Simulation summary

When Cs4OBrI (space group I4mm) is calculated with DFT-LDA (remark: doubtful), the hole mass (harmonic mean over directions) is 0.999 m_e. We ran MACE-MPA-0 (machine-learned potential) on BaMg2Au (space group R3m) (remark: without LO-TO splitting) and found that its highest zone-center phonon is 258 cm-1. We ran r2SCAN meta-GGA on CaHfZn17 (space group R3m) and found that its electrons per atom (filled shells, Hf 5d) is 3.9, its band centre from the Fermi level (filled shells, Hf 5d) is -2.03 eV, its electrons per atom (filled shells, Zn 3d) is 10 and its band centre from the Fermi level (filled shells, Zn 3d) is -7.88 eV. When Na2S4O6·2H2O (space group C2) is calculated with r2SCAN meta-GGA, the strongest infrared line is 3724 cm-1, the strongest infrared line's intensity is 1110 km/mol, the total infrared intensity is 8046 km/mol and the highest polar longitudinal frequency is 3737 cm-1. We ran r2SCAN meta-GGA on Pd3Au2In3 (space group P63/mcm) and found that its states at the Fermi level per eV per atom of its element (Pd 4d) is 0.22, its states at the Fermi level per eV per atom of its element (Au 5d) is 0.13, its states at the Fermi level per eV per atom of its element (In 5s) is 0.11 and its states at the Fermi level per eV per atom of its element (In 5p) is 0.47. When the Co_{Hf} defect in ordered Hf0.5Zr0.5O2 (space group P-1) is calculated with r2SCAN with HSE06 band edges, the unpaired electrons (charge +1) is 2, the unpaired electrons (charge 0) is 1, the unpaired electrons (charge -1) is 4, the unpaired electrons (charge -2) is 3 and the unpaired electrons (charge -3) is 2. We ran r2SCAN meta-GGA on the (100) facet of In4GeS4 (space group Pa-3) (terminated by S over 2 In, from the bulk band edges) and found that its surface electron affinity is 4.56 eV. When AuCu3-type GdSn3 is calculated with r2SCAN meta-GGA, the field gradient Vzz (Sn) is 16.1 ×10²¹ V/m² and the field gradient's asymmetry (Sn) is 0.00.